DFT results

## Ag2HgSI2 (#36)
DD-r2SCANH with spin-orbit coupling results
lowest direct band-to-band transition energy minus band gap in DD-r2SCANH: 0.02 eV

## MgBe2TeO6 (#148)
DD-r2SCANH with spin-orbit coupling results
lowest direct band-to-band transition energy minus band gap in DD-r2SCANH: 0.02 eV

## Cr3Mn2ZnSi9 (#5)
DD-r2SCANH with spin-orbit coupling results
lowest direct band-to-band transition energy minus band gap in DD-r2SCANH: 0.24 eV

## ThGe2O6 (P-31m)
DD-r2SCANH with spin-orbit coupling results
lowest direct band-to-band transition energy minus band gap in DD-r2SCANH: 0.17 eV

## SiPO3N (#146)
DD-r2SCANH results
lowest direct band-to-band transition energy minus band gap in DD-r2SCANH: 0.03 eV

## LiSnBr3 (#161)
DD-r2SCANH with spin-orbit coupling results
lowest direct band-to-band transition energy minus band gap in DD-r2SCANH: 0.03 eV

## GeTeS (#24)
DD-r2SCANH with spin-orbit coupling results
lowest direct band-to-band transition energy minus band gap in DD-r2SCANH: 0.01 eV

## BiTiSbO6 (#163)
DD-r2SCANH with spin-orbit coupling results
lowest direct band-to-band transition energy minus band gap in DD-r2SCANH: 0.00 eV

## CsScSi2O5(OH)2 (#4)
DD-r2SCANH with spin-orbit coupling results
lowest direct band-to-band transition energy minus band gap in DD-r2SCANH: 0.03 eV

## HfPtSn (#216)
DD-r2SCANH with spin-orbit coupling results
lowest direct band-to-band transition energy minus band gap in DD-r2SCANH: 1.34 eV

## CaHfF6 (Fm-3m)
DD-r2SCANH with spin-orbit coupling results
lowest direct band-to-band transition energy minus band gap in DD-r2SCANH: 0.00 eV

## Cs2TeO3 (#147)
DD-r2SCANH with spin-orbit coupling results
lowest direct band-to-band transition energy minus band gap in DD-r2SCANH: 0.13 eV

## Y3GaO6 (#36)
DD-r2SCANH with spin-orbit coupling results
lowest direct band-to-band transition energy minus band gap in DD-r2SCANH: 0.12 eV

## Sr2(NO3)(OH)3 (#189)
DD-r2SCANH with spin-orbit coupling results
lowest direct band-to-band transition energy minus band gap in DD-r2SCANH: 0.53 eV

## NaLi2AlF6 (#33)
DD-r2SCANH results
lowest direct band-to-band transition energy minus band gap in DD-r2SCANH: 0.00 eV

## MgPtF6 (R-3)
DD-r2SCANH with spin-orbit coupling results
lowest direct band-to-band transition energy minus band gap in DD-r2SCANH: 0.02 eV

## Bi4Re2O13 (#7)
DD-r2SCANH with spin-orbit coupling results
lowest direct band-to-band transition energy minus band gap in DD-r2SCANH: 0.03 eV

## Ag2SiP2 (I-42d)
DD-r2SCANH with spin-orbit coupling results
lowest direct band-to-band transition energy minus band gap in DD-r2SCANH: 0.02 eV

## Ba3Sc2O5Cl2 (#139)
DD-r2SCANH with spin-orbit coupling results
lowest direct band-to-band transition energy minus band gap in DD-r2SCANH: 0.23 eV

## ordered K0.5Na0.5BO2 (#31)
DD-r2SCANH results
lowest direct band-to-band transition energy minus band gap in DD-r2SCANH: 0.09 eV

## Li4(PO4)F (#4)
DD-r2SCANH results
lowest direct band-to-band transition energy minus band gap in DD-r2SCANH: 0.09 eV

## In3AsSe2I2 (Imm2)
DD-r2SCANH with spin-orbit coupling results
lowest direct band-to-band transition energy minus band gap in DD-r2SCANH: 0.00 eV

## SrThV2O8 (#119)
DD-r2SCANH with spin-orbit coupling results
lowest direct band-to-band transition energy minus band gap in DD-r2SCANH: 0.00 eV

## CsAsF6 (#166)
DD-r2SCANH with spin-orbit coupling results
lowest direct band-to-band transition energy minus band gap in DD-r2SCANH: 0.12 eV